formula; symmetry; case; functional; result
HfTiSb; No. 129; -; DFT (r2SCAN); ρλ along the worst axis 32.1 ×10⁻¹⁶ Ω m²
Na2Ge3P3; No. 12; T = 300 K; DFT (r2SCAN); "frequency at 50% cumulative lattice thermal conductivity 45 cm-1; frequency at 90% cumulative lattice thermal conductivity 140 cm-1"
Sr3Ca3HfO8; No. 12; -; hybrid DFT (HSE06); calculated energy gap 5.47 eV
KAs (001) (P212121) on a Rb2PtCl6 (110) (Fm-3m) substrate; -; -; r²SCAN+rVV10; "work of separation 0.867 J/m²; shortest interatomic distance across the interface 2.89 angstrom; interface dipole barrier -3.40 eV"
Au3InSb2; No. 139; -; hybrid DFT (HSE06); calculated energy gap 0.00 eV
alpha-uranium oxytetrafluoride; -; (10-10) surface plane, top layer O, then a half layer of F and U, from the bulk band edges; hybrid DFT (HSE06); surface electron affinity (EA) 5.77 eV
Ba8P4SO; No. 12; -; HISS+SOC; electron band mass 0.27 m₀
Sr3Al2SnSi; No. 44; -; DFT (r2SCAN); "44 component of the elastic stiffness tensor in Voigt notation 24.5 GPa; 55 component of the elastic stiffness tensor in Voigt notation 29.3 GPa; 66 component of the elastic stiffness tensor in Voigt notation 33.7 GPa"